DFT results

monoclinic Hf3 S8 Zr1 (P2/m, no. 10)
functional: rev-vdW-DF2
volume of the unit cell: 259.7 Å³
number of formula units Z: 1
volume per atom: 21.64 Å³

rhombohedral Ba2 Hf7 S16 (R-3, no. 148)
functional: PBEsol
cell volume (hexagonal axes): 1657 Å³
number of atoms in the cell: 75
volume per atom: 22.09 Å³

zinc blende mercury telluride
functional: r²SCAN
volume of the unit cell (Z = 4): 284.7 Å³

AlCl3F6 (R-3)
functional: vdW-DF3-opt2
volume of the unit cell (hexagonal axes, 30 atoms): 515.7 Å³
volume per atom: 17.19 Å³

tetragonal Mg4 P2 Pb1 Sb2 (P4/mmm, no. 123)
functional: PET-OMat-S (machine-learned potential)
unit cell volume (9 atoms): 248.4 Å³
volume per atom: 27.60 Å³

orthorhombic C2 Ca1 Ni2 Sr1 (Fmmm, no. 69)
functional: r²SCAN
unit-cell volume: 806.3 Å³
number of atoms in the cell: 48

RuZn (Pm-3m)
functional: r²SCAN
volume of the unit cell: 26.98 Å³
number of atoms in the cell: 2

orthorhombic Al1 Ga1 S3 (Cmc2_1, no. 36)
functional: MACE-MPA-0+D3(BJ) (machine-learned potential)
unit-cell volume: 388.9 Å³
number of atoms in the cell: 20

MgCd5Se2Te4 (P3m1)
functional: PBEsol
unit cell volume: 383.4 Å³
number of formula units Z: 1

tetragonal palladium silicide (I4/mmm, no. 139)
functional: r²SCAN
cell volume V: 84.30 Å³
number of formula units Z: 2

Cd3Zn3Se2Te4 (Cm)
functional: PBEsol
unit cell volume: 694.5 Å³
number of atoms in the cell: 24

L12 FeNi3 (Pm-3m)
functional: PBE
conventional cell volume: 44.46 Å³
number of atoms in the cell: 4
volume per atom: 11.12 Å³

tetragonal Cu3 Rh1 Ti8 (P4/mmm, no. 123)
functional: r²SCAN
cell volume (12 atoms): 183.1 Å³

Ti4CN3 (Pmmm)
functional: optB88-vdW
volume of the unit cell (8 atoms): 77.66 Å³
volume per atom: 9.708 Å³

Nb3Mo4 (R3m)
functional: MACE-MPA-0 (machine-learned potential)
unit-cell volume (hexagonal axes): 350.1 Å³
number of formula units Z: 3
volume per atom: 16.67 Å³

TiCoCu4 (F-43m)
functional: MACE-MPA-0 (machine-learned potential)
cell volume V: 300.6 Å³
number of atoms in the cell: 24

TaRuSb (F-43m)
functional: r²SCAN
unit-cell volume (12 atoms): 233.0 Å³
volume per atom: 19.42 Å³

trigonal Ge1 Si5 (P3m1, no. 156)
functional: LDA
cell volume (Z = 1): 120.9 Å³

rhombohedral Ba4 Se6 Zr1 (R-3c, no. 167)
functional: r²SCAN
volume of the unit cell (hexagonal axes, Z = 6): 2125 Å³

Rb2AgTaS4 (Fddd)
functional: PET-OMAD-S (machine-learned potential)
cell volume V (Z = 8): 1852 Å³

monoclinic Al1 Ga1 In2 O6 (Cm, no. 8)
functional: PBE
unit-cell volume (20 atoms): 238.0 Å³

ThRuGa2 (Cmcm)
functional: PBE
volume of the unit cell (Z = 4): 314.4 Å³

SnGeCO (P3m1)
functional: r²SCAN
volume of the unit cell (4 atoms): 61.65 Å³
volume per atom: 15.41 Å³

TiNb2Mo2N5 (P3m1)
functional: PET-OMAD-S (machine-learned potential)
unit cell volume (10 atoms): 101.0 Å³
volume per atom: 10.10 Å³

NiAs-type MnSb (P63/mmc)
functional: PBE
unit cell volume: 81.24 Å³
number of formula units Z: 2
volume per atom: 20.31 Å³

cubic Ru2 Ta1 Ti1 (Fm-3m, no. 225)
functional: PBE
unit cell volume: 245.0 Å³
number of atoms in the cell: 16
volume per atom: 15.31 Å³

Ba3Pt (Cmmm)
functional: r²SCAN+rVV10
conventional cell volume: 400.5 Å³
number of atoms in the cell: 8

TaRuRhCo (Pmmm)
functional: PBE
volume of the unit cell (4 atoms): 55.84 Å³
volume per atom: 13.96 Å³

trigonal Ga1 In1 S1 Te1 (P3m1, no. 156)
functional: PBEsol+D3(BJ)
volume of the conventional unit cell: 104.0 Å³
number of atoms in the cell: 4

orthorhombic CsPbCl3 (Pnma)
functional: PET-MAD-S 1.6 (machine-learned potential)
volume of the unit cell: 675.4 Å³
number of atoms in the cell: 20

monoclinic Bi1 P2 Rb1 S6 (P2_1, no. 4)
functional: r²SCAN+rVV10
unit-cell volume: 498.4 Å³
number of formula units Z: 2

Pt4Ag (C2/m)
functional: PET-OMat-S (machine-learned potential)
unit-cell volume (Z = 2): 159.0 Å³